First-principles data

r2SCAN+rVV10 shifted to the HSE06 gap run on Tl4TmY3S8 (space group R-3m) (remark: 4f levels left out) finished: calculated absorption onset relative to the band gap = 1.35 eV, direct optical absorption onset E_onset at 10 μm⁻¹ = 3.74 eV, direct contribution to the absorption coefficient at 589 nm = 0.00 per μm, ideal solar cell efficiency for a 0.5 μm thick absorber with direct absorption only = 1.2 %
r2SCAN+rVV10 shifted to the HSE06 gap run on Cs2LiMnS4 (space group Fddd) finished: calculated absorption onset relative to the band gap = 0.03 eV, direct optical absorption onset E_onset at 10 μm⁻¹ = 2.00 eV, direct contribution to the absorption coefficient at 589 nm = 12 per μm, ideal solar cell efficiency for a 0.5 μm thick absorber with direct absorption only = 24.0 %
r2SCAN shifted to the HSE06 gap + spin-orbit coupling run on LiBaNpO5 (space group C2/c) finished: calculated absorption onset relative to the band gap = 0.15 eV, direct optical absorption onset E_onset at 10 μm⁻¹ = 4.06 eV, direct contribution to the absorption coefficient at 589 nm = 0.00 per μm, ideal solar cell efficiency for a 0.5 μm thick absorber with direct absorption only = 5.8 %
r2SCAN+rVV10 shifted to the HSE06 gap run on Na2BaCeSe4 (space group P2/m) finished: calculated absorption onset relative to the band gap = 0.25 eV, direct optical absorption onset E_onset at 10 μm⁻¹ = 2.16 eV, direct contribution to the absorption coefficient at 589 nm = 6.7 per μm, ideal solar cell efficiency for a 0.5 μm thick absorber with direct absorption only = 23.1 %
r2SCAN+rVV10 shifted to the HSE06 gap run on scandium(III) telluride (space group R-3) finished: calculated absorption onset relative to the band gap = 0.22 eV, direct optical absorption onset E_onset at 10 μm⁻¹ = 1.73 eV, direct contribution to the absorption coefficient at 589 nm = 25 per μm, ideal solar cell efficiency for a 0.5 μm thick absorber with direct absorption only = 24.3 %
r2SCAN+rVV10 shifted to the HSE06 gap run on Ba2CdP2 (space group Cmc21) finished: calculated absorption onset relative to the band gap = 0.23 eV, direct optical absorption onset E_onset at 10 μm⁻¹ = 2.35 eV, direct contribution to the absorption coefficient at 589 nm = 5.8 per μm, ideal solar cell efficiency for a 0.5 μm thick absorber with direct absorption only = 25.7 %
r2SCAN shifted to the HSE06 gap run on Tb3FeAlS7 (space group P6_3) (remark: 4f levels left out) finished: calculated absorption onset relative to the band gap = 0.36 eV, direct optical absorption onset E_onset at 10 μm⁻¹ = 3.59 eV, direct contribution to the absorption coefficient at 589 nm = 0.00 per μm, ideal solar cell efficiency for a 0.5 μm thick absorber with direct absorption only = 3.8 %
r2SCAN shifted to the HSE06 gap run on MgVN2 (space group P2/c) finished: calculated absorption onset relative to the band gap = 0.17 eV, direct optical absorption onset E_onset at 10 μm⁻¹ = 1.93 eV, ideal solar cell efficiency for a 0.5 μm thick absorber with direct absorption only = 25.6 %
r2SCAN+U+rVV10 shifted to the HSE06 gap run on Rb2CrSnCl6 (space group C2/m) finished: calculated absorption onset relative to the band gap = 0.13 eV, direct optical absorption onset E_onset at 10 μm⁻¹ = 3.79 eV, direct contribution to the absorption coefficient at 589 nm = 0.00 per μm, ideal solar cell efficiency for a 0.5 μm thick absorber with direct absorption only = 8.0 %
r2SCAN+rVV10 shifted to the HSE06 gap run on Rb2SnSb2Se6 (space group P-3) finished: calculated absorption onset relative to the band gap = 0.37 eV, direct contribution to the absorption coefficient at 589 nm = 2.4 per μm, ideal solar cell efficiency for a 0.5 μm thick absorber with direct absorption only = 20.9 %
r2SCAN shifted to the HSE06 gap run on CaPbIn2O6 (space group R3) finished: calculated absorption onset relative to the band gap = 0.41 eV, direct optical absorption onset E_onset at 10 μm⁻¹ = 3.37 eV, direct contribution to the absorption coefficient at 589 nm = 0.00 per μm, ideal solar cell efficiency for a 0.5 μm thick absorber with direct absorption only = 7.1 %
r2SCAN+U+rVV10 shifted to the HSE06 gap run on Rb2VBr2Cl4 (space group I4/mmm) finished: calculated absorption onset relative to the band gap = 0.43 eV, direct optical absorption onset E_onset at 10 μm⁻¹ = 2.41 eV, direct contribution to the absorption coefficient at 589 nm = 0.012 per μm, ideal solar cell efficiency for a 0.5 μm thick absorber with direct absorption only = 13.0 %